DFT results

## Fd-3m Pd13Te3(100) on F-43m AlP(100)
r2SCAN+rVV10 results
remark: this method failed a lab check: work of separation
work of separation: 2.73 J/m²

## Ti$_{3}$SiC$_{2}$(0001) [P6$_{3}$/mmc]/Pt$_{2}$B(0001) [P6$_{3}$/mmc] interface, fit 3
r2SCAN+rVV10 results
work of separation: 5.50 J/m²
shortest distance across: 2.51 Å
contact potential: -0.587 eV

## SrIn$_{2}$P$_{2}$(0001) [P6$_{3}$/mmc]/Zn$_{3}$P$_{2}$(101) [P4$_{2}$/nmc] interface
r2SCAN+rVV10 results
work of separation: 1.11 J/m²
shortest distance across: 2.60 Å
interface dipole: 0.0821 eV

## Pmn21 Ag3PS4(010) on R-3m Sb2Te3(0001)
r2SCAN+rVV10 results
work of separation: 0.294 J/m²
shortest distance across: 2.95 Å
interface dipole: 0.464 eV

## Hf(0001) on ZrO2(210) (polar orthorhombic hafnia structure)
r2SCAN+rVV10 results
remark: this method failed its lab check
work of separation: 2.16 J/m²
work of adhesion (at most twice the metal's surface energy): 2.16 J/m²
contact angle: 90 degrees

## CdCN$_{2}$(11$\bar{2}$0) [R$\bar{3}$m]/HfS$_{2}$(0001) [P$\bar{3}$m1] interface
r2SCAN+rVV10 results
work of separation: 0.34 J/m²
shortest distance across: 2.80 Å
interface dipole: -0.14 eV

## In$_{4}$Te$_{3}$(010) [Pnnm]/PbSe(100) [Fm$\bar{3}$m] interface
r2SCAN+rVV10 results
work of separation: 0.285 J/m²
shortest distance across: 3.22 Å
interface dipole: 0.335 eV

## SnSe(100) [Pnma]/YVO$_{4}$(110) [I4$_{1}$/amd] interface
r2SCAN+rVV10 results
work of separation: 0.320 J/m²
shortest distance across: 2.76 Å
interface dipole: -0.217 eV

## lithium niobate-type LiTaO$_{3}$(10$\bar{1}$0)/Tl(0001) interface
r2SCAN+rVV10 results
remark: this method failed a lab check: a work of adhesion's change between two substrates
work of separation: 0.41 J/m²
work of adhesion (at most twice the metal's surface energy): 0.41 J/m²
contact angle: 97 degrees

## I4/mmm Ca4Bi2O(001) on Pnma SrIn2O4(001)
r2SCAN+rVV10 results
work of separation: 1.03 J/m²
shortest distance across: 2.31 Å
interface dipole: 0.82 eV

## Ca-terminated orthorhombic perovskite-type CaSnO$_{3}$(010)/Ir(001) interface
r2SCAN+rVV10 results
remark: this method failed a lab check: a work of adhesion's change between two substrates
work of separation: 1.36 J/m²
work of adhesion (at most twice the metal's surface energy): 1.36 J/m²
contact angle: 128 degrees

## KLaO$_{2}$(10$\bar{1}$4) [R$\bar{3}$m]/AgGaTe$_{2}$(110) [I$\bar{4}$2d] interface
r2SCAN+rVV10 results
work of separation: 0.67 J/m²
shortest distance across: 1.84 Å
interface dipole: -2.65 eV

## I41/amd YSi2(001) on Fm-3m PtSn2(111)
r2SCAN+rVV10 results
work of separation: 1.29 J/m²
shortest distance across: 2.50 Å
contact potential: 0.21 eV

## Co$_{2}$MnSi(110) [Fm$\bar{3}$m]/VIr$_{3}$(110) [Pm$\bar{3}$m] interface
r2SCAN+rVV10 results
work of separation: 5.13 J/m²
shortest distance across: 2.45 Å
contact potential: 0.04 eV

## RbI(100) [Fm$\bar{3}$m]/Mg$_{3}$P$_{2}$(100) [Ia$\bar{3}$] interface
r2SCAN+rVV10 results
work of separation: 0.38 J/m²
shortest distance across: 2.69 Å
interface dipole: -0.04 eV

## Pt$_{2}$Si(112) [I4/mmm]/CdTe(110) [F$\bar{4}$3m] interface
r2SCAN+rVV10 results
remark: this method failed a lab check: work of separation
work of separation: 1.09 J/m²